First-principles data

formula & symmetry & method & remark & total magnetic moment [μB per formula unit] \\
\hline
Ni7Pt4 & P-1 & DFT-r2SCAN & - & 7.11 \\
SmAgO$_2$ & R-3m & DFT-r2SCAN & 4f moments left out & 0.00 \\
GaTa$_3$N$_6$ & R-3 & DFT-r2SCAN & - & 0.00 \\
MoAgZn$_8$ & P-3m1 & DFT-r2SCAN & - & 0.00 \\
SrNi$_2$P$_4$ & Fddd & DFT-r2SCAN & - & 0.00 \\
NiHf$_3$Se$_6$ & P6$_3$cm & r²SCAN+rVV10 & - & 0.00 \\
(NO$_2$)ClO$_4$ & C2/c & r²SCAN+D4 & - & 0.00 \\
SrSnP & P4/nmm & r²SCAN+rVV10 & - & 0.00 \\
CsBaMoF$_6$ & Imma & r²SCAN+U & - & 3.00 \\
Sr$_2$CuGa$_2$As$_3$ & P-6m2 & r²SCAN+rVV10 & - & 0.00 \\
Sc7Ru2Te2 & Imm2 & DFT-HSE06 & the magnetic order is undecided & 1.52 \\
Nb$_5$In$_2$Te$_2$ & I4/mmm & DFT-PBEsol & - & 0.00 \\
Y2MnFeO6 & P21/c & r²SCAN+U & - & 0.00 \\
GeNb$_2$Te$_4$ & P2$_1$/c & DFT-r2SCAN & - & 0.00 \\
NaFe$_4$N$_4$ & I4/m & DFT-PBEsol & - & 0.00 \\
Ag2CdSnSe4 & Pc & r²SCAN+rVV10 & - & 0.00 \\